DFT results

orthorhombic LuBiO3 (space group Pnma); r²SCAN; effective LO phonon energy ħω_LO: 57 meV
rhombohedral Al4C3 (space group R-3m); r²SCAN; effective LO phonon energy ħω_LO: 86 meV
orthorhombic ScInTe3 (space group Cmc21); r2SCAN+rVV10 and r2SCAN; effective LO phonon energy ħω_LO: 25 meV
NaNd3GeS7 (space group P63); r²SCAN; effective LO phonon energy ħω_LO: 32 meV
trigonal BaTaAsO6 (space group P312); r²SCAN; effective LO phonon energy ħω_LO: 56 meV
tetragonal Sr6N2Te3 (space group I4/mmm); r2SCAN+rVV10 and r2SCAN; effective LO phonon energy ħω_LO: 32 meV
wurtzite-derived MgGeN2; r²SCAN; effective LO phonon energy ħω_LO: 94 meV